r²SCAN gives CuGaSi2P4(1 1 0) surface (space group I-4, No. 82) (remark: may be polar) a surface energy per unit area of 1.1 J m⁻².
r²SCAN+rVV10 predicts that Si–Mg–P–O glass (26.1 at.% Si, 7.1 at.% Mg, 2.1 at.% P and 64.7 at.% O) (remark: a learned potential made the glass; the cells have voids) has an average Mg Born effective charge Z* of 2.01 e, an average O Born effective charge Z* of -1.62 e, an average P Born effective charge Z* of 3.41 e and an average Si Born effective charge Z* of 3.18 e.
PET-OMat-S (machine-learned potential) predicts that Ni2Ag2Zn (space group I4/mmm) has a volume of 14 A^3/atom.
PBEsol gives Ta4GeSn3 (space group Cmmm) a bulk modulus of 151 GPa.
r²SCAN+rVV10 predicts that Sc2Hf3S9 (space group P-3m1, No. 164) has a magnetization M of 0.0 μ_B/atom.
r²SCAN gives La3BiO4Se3 (space group Amm2, No. 38) an electronic dielectric constant of 7.77, a lattice contribution to the static dielectric constant of 42.2, a refractive index (RI) of 2.79, a double refraction of 0.983, a normal-incidence reflectivity from ε_∞ of 0.223 and an electronic polarisability of 37.9 Å³ per formula unit.
r²SCAN gives CdZn4O5(1110) surface (space group I-4m2, No. 119) (terminated by CdZn4O5 over CdZn4O5) a surface energy per unit area of 1.1 J m⁻².
PBEsol+DMFT at 600 K with a fixed double counting gives Mn3Co4Al (space group Im-3m, No. 229) (double counting: fixed, bands: pbesol, kelvin: 600) a proportion of states on the magnetic ions at the poorer edge of the DMFT band gap, defined as 0 if the gap is absent or set by a broad band of 0.00 %.